1. BaRh2Cu3 (P6/mmm), on the lattice of BaRh2Zn3: HSE density of states within about 0.2 eV of the Fermi level 0.599 states/eV per atom
2. GeSiC (P3m1), at 1.5 GPa: r²SCAN-L density of states within about 0.2 eV of the Fermi level 0.184 states/eV per atom
3. τ-MnAl (P4/mmm): HSE density of states within about 0.2 eV of the Fermi level 0.337 states/eV per atom, spin polarisation near the Fermi level -43.59 %, largest spin moment on one atom 3.929 μB [expt.: MnAl (τ, P4/mmm): ordered moment = 1.94 μB (for Mn)]
4. Cr$_4$Ga (I4/m), same cell size and shape as Fe$_4$Ga: N12 density of states within about 0.2 eV of the Fermi level 1.203 states/eV per atom
5. hcp erbium: HSE density of states within about 0.2 eV of the Fermi level 0.589 states/eV per atom, spin polarisation near the Fermi level -11.66 %, largest spin moment on one atom 3.442 μB [expt.: ordered moment = 9 μB (hcp, for Er, neutron diffraction)]
6. NbMoCo$_2$ (Cmmm): GGA-PBEsol density of states within about 0.2 eV of the Fermi level 0.951 states/eV per atom, mean Fermi velocity 4.148 10⁵ m/s, shear modulus (Hill average) 82.44 GPa, Young's modulus (Hill average) 223.0 GPa, Drude plasma energy (mean over directions) 6.706 eV, resistivity times mean free path, ρλ (mean over directions) 5.671 10⁻¹⁶ Ω m²
7. NbPt (Amm2): GGA-PBEsol density of states within about 0.2 eV of the Fermi level 1.096 states/eV per atom, shear modulus (Hill average) 77.05 GPa, Young's modulus (Hill average) 208.0 GPa, Poisson's ratio (Hill average) 0.349, longitudinal speed of sound in a polycrystal 4.740 km/s, transverse speed of sound in a polycrystal 2.280 km/s
8. NiPtSe2 (Pnnm), on the lattice of NiPdSe2: r²SCAN density of states within about 0.2 eV of the Fermi level 0.486 states/eV per atom
9. Ni5PTe2 (I4/mmm): HISS density of states within about 0.2 eV of the Fermi level 0.339 states/eV per atom
10. Al$_4$Ge (I4/m): GGA-PBEsol density of states within about 0.2 eV of the Fermi level 0.398 states/eV per atom
11. TiPt$_2$Se$_4$Te$_2$ (P-3m1): rVV10 density of states within about 0.2 eV of the Fermi level 0.404 states/eV per atom, spin polarisation near the Fermi level 50.48 %, largest spin moment on one atom 0.306 μB
12. HfWB2 (Amm2): MS-B86bl density of states within about 0.2 eV of the Fermi level 0.164 states/eV per atom, mean Fermi velocity 5.176 10⁵ m/s
13. Mn$_2$P (dimanganese phosphide) (I4/mcm): rSCAN density of states within about 0.2 eV of the Fermi level 1.067 states/eV per atom
14. FeCo$_4$Ni$_3$ (R3m), (11-20) surface plane, d$_{slab}$ = 3.7 Å: r²SCAN (remark: doubtful) density of states within about 0.2 eV of the Fermi level 0.835 states/eV per atom, spin polarisation near the Fermi level -78.42 %
15. WMo$_6$ (C2/m), (001) biaxial strain, ε = +1.6%: GGA-PBEsol density of states within about 0.2 eV of the Fermi level 0.633 states/eV per atom, energy relative to the unstrained cell 10.19 meV/atom, mean in-plane stress, positive in tension 6.850 GPa
16. ScZrV$_2$Sb$_2$ (I4mm): HSE12s density of states within about 0.2 eV of the Fermi level 0.424 states/eV per atom
17. Co$_2$NiSn$_2$ (R3m): WC density of states within about 0.2 eV of the Fermi level 0.715 states/eV per atom
18. CuCrSe2 (R3m): mTASK density of states within about 0.2 eV of the Fermi level 0.176 states/eV per atom, mean Fermi velocity 2.935 10⁵ m/s, spin polarisation near the Fermi level 92.80 %, largest spin moment on one atom 3.604 μB
19. CaLa2Zn6 (P6/mmm), +0.75% uniaxial strain along [0001]: mBEEF density of states within about 0.2 eV of the Fermi level 0.755 states/eV per atom
20. delta-AuSn, +0.5% uniaxial deformation along [11-20]: DFT-LDA density of states within about 0.2 eV of the Fermi level 0.329 states/eV per atom, mean Fermi velocity 11.40 10⁵ m/s
21. Ti$_2$Ta$_2$Nb$_2$C$_3$ (C2/m), +0.75% uniaxial deformation along [100]: TASK density of states within about 0.2 eV of the Fermi level 0.463 states/eV per atom
22. Hf2RuCu (Fm-3m), -0.8% uniaxial strain along [110]: MS-PBEl density of states within about 0.2 eV of the Fermi level 0.685 states/eV per atom, mean Fermi velocity 3.770 10⁵ m/s
23. Rh2CuGe (Fm-3m): rSCAN density of states within about 0.2 eV of the Fermi level 0.369 states/eV per atom, mean Fermi velocity 5.483 10⁵ m/s
24. Mg3AuAg2 (P4/mmm), (101) surface, 9.3 Å film: optB86b-vdW density of states within about 0.2 eV of the Fermi level 0.362 states/eV per atom
25. Sc$_3$Tl (Pm-3m): WC+SOC density of states within about 0.2 eV of the Fermi level 1.999 states/eV per atom, mean Fermi velocity 1.524 10⁵ m/s
26. Mn$_7$Pb (Fm-3m): MS2 density of states within about 0.2 eV of the Fermi level 1.029 states/eV per atom, spin polarisation near the Fermi level -66.48 %, largest spin moment on one atom 3.846 μB
27. Cr3GeP (Cmcm): MS-PBEl density of states within about 0.2 eV of the Fermi level 0.898 states/eV per atom
28. Co$_2$RuSi$_2$ (R3m), same cell size and shape as Co$_2$NiSi$_2$: r²SCAN density of states within about 0.2 eV of the Fermi level 0.376 states/eV per atom, spin polarisation near the Fermi level -16.78 %, largest spin moment on one atom 0.869 μB
29. La2Mn2CGe2 (C2/m), (010) surface, 6.1 Å film: HSE density of states within about 0.2 eV of the Fermi level 0.278 states/eV per atom, spin polarisation near the Fermi level 49.70 %, largest spin moment on one atom 3.268 μB
30. ScNb$_2$Si$_2$ (P4/mbm), (100) surface plane, d$_{slab}$ = 10.3 Å: BEEF-vdW density of states within about 0.2 eV of the Fermi level 0.884 states/eV per atom
31. Cr$_3$Ge (Fm-3m), (111) biaxial strain, ε = +1%: HSE density of states within about 0.2 eV of the Fermi level 0.419 states/eV per atom, spin polarisation near the Fermi level -94.50 %, largest spin moment on one atom 3.217 μB
32. RbLiAuBr$_4$ (Pmmm): DFT-LDA density of states within about 0.2 eV of the Fermi level 0.205 states/eV per atom